DFT results

Formula; Space group; Functional; Result
Ag₅Zn₂Ga₄; No. 12; r²SCAN; (ρλ)_max (worst transport axis) 16.8 ×10⁻¹⁶ Ω m²
CuAg₂; No. 139; r²SCAN; (ρλ)_max (worst transport axis) 9.17 ×10⁻¹⁶ Ω m²
Ta₃GeC; No. 63; r²SCAN; (ρλ)_max (worst transport axis) 23.6 ×10⁻¹⁶ Ω m²
TaNb₃Ga₂B₂; No. 156; r²SCAN; (ρλ)_max (worst transport axis) 25.9 ×10⁻¹⁶ Ω m²
Hf₅Ge₂Sb₂; No. 64; r²SCAN; (ρλ)_max (worst transport axis) 51.1 ×10⁻¹⁶ Ω m²
Hf₂FePt; No. 123; r²SCAN; "(ρλ)_max (worst transport axis) 13.0 ×10⁻¹⁶ Ω m²; transport spin polarization 29 %"
Ca₈PdAg₂; No. 12; r²SCAN; (ρλ)_max (worst transport axis) 21.3 ×10⁻¹⁶ Ω m²
Hf₃Zn₂Al₃; No. 63; r²SCAN; (ρλ)_max (worst transport axis) 27.3 ×10⁻¹⁶ Ω m²
CaYIn₄; No. 47; r²SCAN; (ρλ)_max (worst transport axis) 21.1 ×10⁻¹⁶ Ω m²
Mn2Pt9As; P4/mmm; r²SCAN; "(ρλ)_max (worst transport axis) 15.7 ×10⁻¹⁶ Ω m²; transport spin polarization 31 %"
CaAu₂Sb₂; No. 11; r2SCAN+rVV10; (ρλ)_max (worst transport axis) 97.7 ×10⁻¹⁶ Ω m²
Nb₆MnFe; No. 139; r²SCAN; (ρλ)_max (worst transport axis) 17.4 ×10⁻¹⁶ Ω m²